Calculated properties

formula, space group, functional, result
Hg₄STe₆Zn₃, No. 8, Stillinger-Weber (force field), conventional cell volume (Z = 2) 836.1 Å³
MnNbP, No. 62, r2SCAN, cell volume V (Z = 4) 161.8 Å³; volume per atom 13.48 Å³
Co₃H₄Ni, No. 221, PET-OMat-S (machine-learned potential), unit cell volume (Z = 1) 50.90 Å³
Fe3Pt2PdNi6, Pmm2, PBEsol, unit-cell volume 142.7 Å³; number of atoms in the cell 12
Cr11Fe2Al, P4/mmm, r2SCAN, unit-cell volume 179.2 Å³; number of formula units Z 1
Cd₃SSe₅Zn₃, No. 156, Stillinger-Weber (force field), unit-cell volume (12 atoms) 295.0 Å³; volume per atom 24.58 Å³
Ta₂TiW₃, No. 65, r2SCAN, unit cell volume (Z = 2) 198.5 Å³
CuF₆Ti, No. 225, r2SCAN, cell volume (32 atoms) 459.3 Å³; volume per atom 14.35 Å³
Co₃Mo₄, No. 191, HISS, unit cell volume (7 atoms) 89.50 Å³; volume per atom 12.79 Å³
Ga2AsSb, Cm, PBEsol, unit cell volume 407.7 Å³; number of atoms in the cell 16; volume per atom 25.48 Å³
BaEuO₆Ti₂, No. 123, MACE-MPA-0 (machine-learned potential), conventional cell volume 126.8 Å³; number of formula units Z 1
CoPd₈, No. 139, r2SCAN, volume of the unit cell (18 atoms) 263.5 Å³; volume per atom 14.64 Å³